First-principles data

r²SCAN gives LaCo3Ni2 [P6/mmm] a local magnetic moment on La of -0.18 μB, a local magnetic moment on Co of 1.80 μB and a local magnetic moment on Ni of 0.34 μB. PET-OMat-S (machine-learned potential) predicts that Ni3CdAl2 intermetallic [P4/mmm] has a compression modulus of 134 GPa.